Simulation summary

Task: estimate the PBEsol, harmonic, at constant volume result for Zr$_6$RuBi$_2$ (P$\bar{6}$2m, no. 189) (element: Ru).
Answer: constant-volume heat capacity at 298 K (PBEsol, harmonic approximation) 216.0 J/(mol K)

Q: What does PBEsol, harmonic, at constant volume give for Hg$_3$Te$_2$I$_2$ (C2, no. 5)?
A: The constant-volume heat capacity at 298 K (PBEsol, harmonic approximation) is 172.2 J/(mol K).